Calculated properties

At the r2SCAN meta-GGA level, non-crystalline iron-niobium-gallium-boron (56 at.% Fe, 20 at.% Nb, 11 at.% Ga and 13 at.% B) (remark: a learned potential made the glass) shows a harmonic heat capacity (500 K) of 0.404 J/(g K) and a harmonic heat capacity (600 K) of 0.410 J/(g K).
According to r2SCAN meta-GGA, CaCoGa2 in R-3m has a colour CIELAB (L*) of 81, a colour CIELAB (a*) of 1, a colour CIELAB (b*) of 9 and a colour CIELAB (C*) of 9.